Simulation summary

According to DFT (PBEsol), AgCu2Sn [Amm2] has a K0 of 116 GPa.

At the DFT (r2SCAN) level, MgIr6Ga5 [Cmmm] shows a K0 of 234 GPa.

According to DFT (r2SCAN), Pt8AuSn7S8 [P1] has a K0 of 127 GPa.

At the MACE-MPA-0 (machine-learned potential) level, Mg2HgZnS4 [P3m1] shows a K0 of 56 GPa.